With r2SCAN+U, we obtain for Ba2Cu2O13P2Te2 (C2/c, No. 15) an absolute value of the spin moment μS at the Cu site (SOC included) of 0.72 Bohr magnetons.

Calculations on Y3Ir2Sn3 (Cmcm) with DFT-r2SCAN yield a reflectance at a wavelength of 450 nm of 46 %, a reflectance at a wavelength of 550 nm of 42 %, a reflectance at a wavelength of 633 nm of 43 % and a reflectance at a wavelength of 650 nm of 44 %.

Calculations on Gd4NiHf2O12 (P1) with DFT-r2SCAN yield a ΔHf of -3.3 eV/atom.

With r2SCAN+U, we obtain for CrF6Fr2Rb (Fm-3m, No. 225) a Curie–Weiss temperature of -0.56 K.

Calculations on Se on S's site in Si2Se3S (Cm) (in the growth that favours it most) with r2SCAN+rVV10 with HSE06 band edges yield a ΔHf (EF = E_VBM + Eg/2) of -0.02 eV.

With r2SCAN+rVV10, we obtain for C2H8CdCl3N (P21/c, No. 14) a compression modulus of 17 GPa.

With DFT-HSE06, we obtain for Br6FrMo (C2/c, No. 15) a computed VBM–CBM gap of 0.9 eV.

With DFT-r2SCAN, we obtain for BiCa2O6Y (R3, No. 146) (remark: signs depend on the cell's orientation) an electronic contribution to the electro-optic coefficient r33 of 1.42 pm/V, an electronic contribution to the electro-optic coefficient r22 of -1.62 pm/V, an electronic contribution to the electro-optic coefficient r13 of -0.75 pm/V, an electronic contribution to the electro-optic coefficient r51 of -0.78 pm/V, an electronic contribution to the electro-optic coefficient r11 of -0.60 pm/V and an electronic contribution to the electro-optic coefficient r41 of 0.00 pm/V.

Calculations on Mn2(HPO3)F2 (Pnma) (at 300 K) with r2SCAN+U yield a 50% thermal conductivity accumulation frequency at 100 nm grain size of 63 cm-1 and a 90% thermal conductivity accumulation frequency at 100 nm grain size of 193 cm-1.

Calculations on Se vacancy in MoSeS (P-3m1) with r2SCAN+rVV10 with HSE06 band edges yield a (−/0) level relative to the valence band maximum of 0.78 eV and a (−/0) level's depth below the conduction band minimum of 0.52 eV.

With r2SCAN+rVV10, we obtain for silver indium diselenide (Cmmm, No. 65) a theoretical density of 5.40 g/cm³ and a cohesive energy of 3.25 eV/atom. As measured, AgInSe2 (I-42d) has a cohesive energy of 3.122 eV per atom (mass spectrometry). As measured, AgInSe2 (chalcopyrite, I-42d) has a density of 5.81 g/cm³ (X-ray).

Calculations on strontium gallate (I-42d, No. 122) with DFT-r2SCAN yield a C11 of 177 GPa, a C12 of 82.5 GPa, a C13 of 74.6 GPa, a C33 of 130 GPa, a C44 of 37.2 GPa and a C66 of 45.9 GPa.

With DFT-r2SCAN, we obtain for CrMnRuSn (F-43m, No. 216) an absorptive part of the interband relative permittivity at 0.5 eV of 16, an absorptive part of the interband relative permittivity at 0.75 eV of 18, an absorptive part of the interband relative permittivity at 1 eV of 11, an absorptive part of the interband relative permittivity at 1.25 eV of 11, an absorptive part of the interband relative permittivity at 1.5 eV of 15 and an absorptive part of the interband relative permittivity at 2 eV of 19.

With DFT-r2SCAN, we obtain for MnHgCl2 (C2/m) (+1.6% biaxial strain in the (010) plane) a largest normal-mode wavenumber at the simulation cell's Brillouin-zone center of 261.6 cm-1 and a maximum local spin moment of 4.559 Bohr magnetons.

Calculations on IrPdGa2 (P4/mmm) with DFT-r2SCAN yield an electron occupation of the 4p subshell per gallium atom of 2.1 and an occupied Ga 4p band center relative to the Fermi level of -4.96 eV.

Calculations on Co2OS (I-42d, No. 122) with PET-MAD-S 1.6 (machine-learned potential) (remark: not the ground state; doubtful: it relaxed to a cell whose proportions differ from the given one's by over 8%; without LO-TO splitting) yield a highest Γ-point phonon frequency of 522 cm-1.

Calculations on the (010) surface plane of LuO4W (P2/c, No. 13) (11.0 Å film) with HSE03 (remark: doubtful: it includes the strain energy of another functional's geometry) yield an E_surf of 0.6 J/m^2.

With DFT-r2SCAN, we obtain for PS2Se2Y (P-1, No. 2) an electronic band gap at the r2SCAN level without SOC of 1.87 eV.

With DFT-PBEsol, we obtain for AsBGaP (Pmm2, No. 25) an arithmetic mean of the Voigt and Reuss shear moduli of 74.32 GPa, a Young's modulus (Voigt–Reuss–Hill average) of 181.0 GPa, a Poisson's ratio νH in the Hill approximation of 0.217, a Vickers hardness HV from an empirical formula of 11.22 GPa, a polycrystalline P-wave velocity of 6.645 km s⁻¹ and a polycrystalline transverse sound velocity of 3.993 km s⁻¹.

Calculations on SiTi3 (P63/mmc, No. 194) with DFT-r2SCAN yield a V/N of 15 Å3/atom.

Calculations on LaIn3S6 (P21/m) with AMSET without the carriers' screening of phonons (r2SCAN's bands fitted to HSE06's, with spin-orbit coupling) yield an n-type carrier mobility at 900 K computed with AMSET of 14 cm²/(V s), an AMSET-calculated power factor (PF) at 900 K, maximised over electron concentration of 3.0 μW/(cm K²), an n-type Seebeck coefficient S (10¹⁹ cm⁻³, 900 K, AMSET) of -307 μV/K, a maximum figure of merit zT under electron doping at 900 K using an assumed lattice thermal conductivity of 0.24, a μe (AMSET, 900 K, second-best axis) of 16 cm²/(V s) and a 1/τ_POP (electrons, pure crystal, 900 K) of 293.6 per ps.

Calculations on NSY2 (R3m, No. 160) with DFT-r2SCAN yield a density of states at the Fermi energy of 0.26 per eV per atom.

Calculations on AsRhY (Pnma, No. 62) with DFT-r2SCAN yield a partial DOS of Y 4d states at EF per eV and Y atom of 0.50, a partial DOS of Rh 4d states at EF per eV and Rh atom of 0.99, a partial DOS of As 4s states at EF per eV and As atom of 0.012 and a partial DOS of As 4p states at EF per eV and As atom of 0.42.

With DFT-r2SCAN, we obtain for AcKO3Rh (C2/m, No. 12) a max. atomic-sphere spin moment ms of 0.57 Bohr magnetons.